GeSc4SiZn6 (Fmm2) by vdW-DF3-opt2 -> volume of the unit cell 799.2 Å³, number of formula units Z 4
rocksalt HfN (Fm-3m) by DFT-PBEsol -> volume of the unit cell 91.54 Å³, number of formula units Z 4
Al3BC3 (P6_3/mmc) by DFT-r2SCAN -> volume of the unit cell 158.5 Å³, number of formula units Z 2
BeSSe5Zn5 (Pm) by DFT-r2SCAN -> volume of the unit cell 255.0 Å³, number of formula units Z 1
LiAg2Au (Fmmm) by DFT-PBE -> volume of the unit cell 273.1 Å³, number of formula units Z 4
In2PSb (P-4m2) by DFT (LDA) -> volume of the unit cell (4 atoms) 116.4 Å³
IrS3Sc (R-3m) by r2SCAN+rVV10 -> volume of the unit cell (hexagonal axes) 580.2 Å³, number of formula units Z 6, volume per atom 19.34 Å³
pyrochlore Ge2O7Y2 (Fd-3m) by DFT-HSE06 -> volume of the unit cell 968.0 Å³, number of atoms in the cell 88
H2K5P (P4/mmm) by PET-OMat-S+D3(BJ) (machine-learned potential) -> volume of the unit cell (8 atoms) 254.8 Å³
AuCuCl2 (P3m1) by WC -> volume of the unit cell (4 atoms) 82.16 Å³
Au2O3 (Fdd2) by DFT-PBEsol (remark: doubtful: two programs disagree under PBEsol) -> volume of the unit cell (Z = 8) 524.6 Å³, volume per atom 13.11 Å³
NbO6Sr2Ti (P4/mmm) by DFT-PBE -> volume of the unit cell 128.5 Å³, number of formula units Z 1
AsNbO5 (Pnma) by DFT-r2SCAN -> volume of the unit cell (Z = 4) 397.3 Å³, volume per atom 14.19 Å³
O8PbSn3 (C2/c) by r2SCAN+rVV10 -> volume of the unit cell (Z = 4) 584.6 Å³, volume per atom 12.18 Å³
Bi2O2Te (I4/mmm) by DFT-r2SCAN -> volume of the unit cell 203.5 Å³, number of atoms in the cell 10
paraguanajuatite (Bi2Se3) by PET-OMAD-S+D3(BJ) (machine-learned potential) -> volume of the unit cell (hexagonal axes) 398.6 Å³, number of formula units Z 3
Ac2MgMnS5 (Cmc2_1) by DFT-r2SCAN -> volume of the unit cell 837.0 Å³, number of formula units Z 4
Si7Ge (P-43m) by PET-MAD-S 1.6 (machine-learned potential) -> volume of the unit cell 163.7 Å³, number of formula units Z 1
MoP3ReTa (Amm2) by optB88-vdW -> volume of the unit cell (Z = 2) 181.2 Å³
NTi by DFT-r2SCAN -> volume of the unit cell (8 atoms) 76.22 Å³
BaClCuO4P (P2_12_12_1) by DFT-r2SCAN -> volume of the unit cell (Z = 4) 500.5 Å³
rhombohedral BN by DFT (LDA) -> volume of the unit cell (hexagonal axes) 52.26 Å³, number of atoms in the cell 6
Ca3Ir2Mn2O12 (P1) by DFT-r2SCAN -> volume of the unit cell 211.3 Å³, number of formula units Z 1
YBiSe3 (Cmc21) by DFT (LDA) -> volume of the unit cell 543.0 Å³, number of formula units Z 4
AgMgSb (F-43m) by r2SCAN+rVV10 -> volume of the unit cell (12 atoms) 272.5 Å³
NiAg8 (I4/mmm) by DFT-r2SCAN -> volume of the unit cell (Z = 2) 296.7 Å³
cubic SrMoO3 (Pm-3m) by DFT-PBE -> volume of the unit cell 63.87 Å³, number of atoms in the cell 5, volume per atom 12.77 Å³
In2Te2S (Cc) by DFT-r2SCAN -> volume of the unit cell (Z = 4) 686.4 Å³
BaNb2O6Sr (P4/mmm) by DFT-r2SCAN -> volume of the unit cell 134.7 Å³, number of atoms in the cell 10
ZrTaN2 (P-6m2) by PET-OMAD-S (machine-learned potential) -> volume of the unit cell 44.07 Å³, number of formula units Z 1
Li2NbSbSe6 (R-3) by DFT-PBE -> volume of the unit cell (hexagonal axes, 30 atoms) 711.4 Å³
corundum-type S3Tm2 by DFT-r2SCAN -> volume of the unit cell (hexagonal axes, 30 atoms) 723.3 Å³